With r2SCAN meta-GGA, we obtain for Ti5Co (P63/mmc) a cell volume of 191.2 Å³, a number of formula units Z of 2 and a volume per atom of 15.93 Å³.

Calculations on tetragonal CrCo3 (I4/mmm, No. 139) with GGA-PBEsol (remark: doubtful) yield a conventional cell volume of 81.79 Å³ and a number of formula units Z of 2.

Calculations on trigonal GaSnSbSe5 (P3m1, No. 156) with r2SCAN+rVV10 yield a conventional cell volume of 211.3 Å³ and a number of formula units Z of 1.

Calculations on tetragonal TiTaC2 (P4/mmm, No. 123) with r2SCAN meta-GGA yield a unit cell volume (4 atoms) of 42.62 Å³.

Calculations on tetragonal Mn3Pt (P-4m2, No. 115) with r2SCAN meta-GGA yield a unit cell volume of 58.72 Å³, a number of formula units Z of 1 and a volume per atom of 14.68 Å³.

Calculations on cubic La2AlCrO6 (Fm-3m, No. 225) with r2SCAN meta-GGA yield a unit cell volume (40 atoms) of 449.6 Å³ and a volume per atom of 11.24 Å³.

Calculations on Cd3HgZn4Se8 (R3m) with Stillinger-Weber (force field) yield a conventional cell volume (hexagonal axes, 48 atoms) of 1206 Å³.

With GGA-PBEsol, we obtain for tetragonal Ca3Zn2Ga (P4/mmm, No. 123) a cell volume (Z = 1) of 141.4 Å³ and a volume per atom of 23.56 Å³.